First-principles data

DFT (r2SCAN) predicts that Hf4CoSi (space group I422) has a formation energy of -0.45 eV/atom. DFT (r2SCAN) predicts that Ti2S3 (titanium sesquisulfide) (space group P21/m) has a formation energy of -1.62 eV/atom. DFT (LDA) gives NaBaAgHfS4 (space group P-42c) (remark: doubtful: it includes the strain energy of another functional's geometry) a formation energy of -1.38 eV/atom. mBEEF predicts that MgNi2Al (space group P4/mmm) has a formation energy of -0.52 eV/atom. DFT (r2SCAN) predicts that PbTi(BO3)2 (space group R-3) has a formation energy of -2.58 eV/atom. MS0 gives AlVO4 (space group P2/c) a formation energy of -2.78 eV/atom. DFT (r2SCAN) predicts that LaNi2Cu9 (space group I41/amd) has a formation energy of -0.06 eV/atom. N12 predicts that InGa2Sb3 (space group P63mc) has a formation energy of -0.08 eV/atom. DFT (r2SCAN) predicts that La2Ni4ZnGe3 (space group P-4m2) has a formation energy of -0.64 eV/atom. DFT (r2SCAN) predicts that Bi2W3O10(TeO3)2 (space group C2/c) has a formation energy of -1.82 eV/atom. r²SCAN+rVV10 gives C30H8F10N4 (space group P-1) a formation energy of -0.27 eV/atom. DFT (r2SCAN) predicts that La2Gd4O9 (space group C2/m) has a formation energy of -3.68 eV/atom. DFT (r2SCAN) predicts that Cr6C (space group C2/m) has a formation energy of 0.04 eV/atom. DFT (r2SCAN) predicts that ordered HfSi0.75Ge0.25 (space group Pm) has a formation energy of -0.81 eV/atom. DFT-PBEsol predicts that MgTaRuIr (space group F-43m) has a formation energy of -0.52 eV/atom. DFT (r2SCAN) gives CuInSn (space group C2/m) a formation energy of 0.05 eV/atom. DFT (r2SCAN) gives Nb8RhSi2Sb4 (space group I-42m) a formation energy of -0.54 eV/atom. DFT-PBEsol gives In3Ga4P7 (space group R3m) a formation energy of -0.29 eV/atom. hybrid DFT (HSE06) predicts that RbZnLuBr6 (space group P312) has a formation energy of -1.72 eV/atom. hybrid DFT (HSE06) predicts that Mg4RhPd (space group P4/mmm) has a formation energy of -0.57 eV/atom. When CaB2O4 (Pbcn) is measured, the formation enthalpy is -2.994 eV/atom (298 K). DFT (r2SCAN) gives CaB2O4 (calcium metaborate) (space group P21/c) a formation energy of -2.90 eV/atom. hybrid DFT (HSE06) predicts that CoPSe (cobalt phosphoselenide) (space group P213) has a formation energy of -0.47 eV/atom. DFT (r2SCAN) predicts that Sc6Ga2Sn (space group Immm) has a formation energy of -0.54 eV/atom. PBE0 predicts that FeSi22O44(PO4) (space group P1) has a formation energy of -2.84 eV/atom.